Simulation summary

When Ba5Ge2Sn [I4/mcm] is calculated with r²SCAN, the reflectance (450 nm) is 37 %, the reflectance (550 nm) is 46 %, the reflectance (633 nm) is 43 % and the reflectance (650 nm) is 43 %.
When C2TaTi2 [C2/c] is calculated with r²SCAN, the reflectance (450 nm) is 43 %, the reflectance (550 nm) is 49 %, the reflectance (633 nm) is 52 % and the reflectance (650 nm) is 51 %.
When Ni4Pt5Zn [P4/mmm] is calculated with r²SCAN, the reflectance (450 nm) is 63 %, the reflectance (550 nm) is 64 %, the reflectance (633 nm) is 66 % and the reflectance (650 nm) is 68 %.
When C2Ga2MoNb3 [P3m1] is calculated with r²SCAN, the reflectance (450 nm) is 50 %, the reflectance (550 nm) is 48 %, the reflectance (633 nm) is 47 % and the reflectance (650 nm) is 47 %.
We ran r²SCAN on Au4YZn [C2/m] and found that its reflectance (450 nm) is 50 %, its reflectance (550 nm) is 64 %, its reflectance (633 nm) is 70 % and its reflectance (650 nm) is 71 %.
When InPtSb [F-43m] is calculated with r²SCAN, the reflectance (450 nm) is 57 %, the reflectance (550 nm) is 49 %, the reflectance (633 nm) is 43 % and the reflectance (650 nm) is 42 %.
We ran r²SCAN on InRh2Ti [P4/mmm] and found that its reflectance (450 nm) is 50 %, its reflectance (550 nm) is 49 %, its reflectance (633 nm) is 48 % and its reflectance (650 nm) is 47 %.
When CaGeRh3Si [P-6m2] is calculated with r²SCAN, the reflectance (450 nm) is 50 %, the reflectance (550 nm) is 67 %, the reflectance (633 nm) is 63 % and the reflectance (650 nm) is 63 %.
When Y3Pd2AuIn3 [P-62m] is calculated with r²SCAN, the reflectance (450 nm) is 49 %, the reflectance (550 nm) is 56 %, the reflectance (633 nm) is 53 % and the reflectance (650 nm) is 52 %.
When Pt2RuSc3 [P-3m1] is calculated with r²SCAN, the reflectance (450 nm) is 36 %, the reflectance (550 nm) is 37 %, the reflectance (633 nm) is 52 % and the reflectance (650 nm) is 55 %.
We ran r²SCAN on TaTi2 [P6/mmm] and found that its reflectance (450 nm) is 55 %, its reflectance (550 nm) is 59 %, its reflectance (633 nm) is 61 % and its reflectance (650 nm) is 60 %.
When Au2MgY3 [P4/mmm] is calculated with r²SCAN, the reflectance (450 nm) is 42 %, the reflectance (550 nm) is 50 %, the reflectance (633 nm) is 54 % and the reflectance (650 nm) is 56 %.
We ran r²SCAN on NiSc [Pnma] and found that its reflectance (450 nm) is 48 %, its reflectance (550 nm) is 54 %, its reflectance (633 nm) is 60 % and its reflectance (650 nm) is 60 %.
We ran r²SCAN on Co4TaTi3 [R-3m] and found that its reflectance (450 nm) is 51 %, its reflectance (550 nm) is 48 %, its reflectance (633 nm) is 47 % and its reflectance (650 nm) is 47 %.
When CeRu3Sc3 [R3m] is calculated with r²SCAN, the reflectance (450 nm) is 53 %, the reflectance (550 nm) is 54 %, the reflectance (633 nm) is 55 % and the reflectance (650 nm) is 55 %.
When Mg2NiPdRh2Zn2 [P-4m2] is calculated with r²SCAN, the reflectance (450 nm) is 53 %, the reflectance (550 nm) is 56 %, the reflectance (633 nm) is 59 % and the reflectance (650 nm) is 59 %.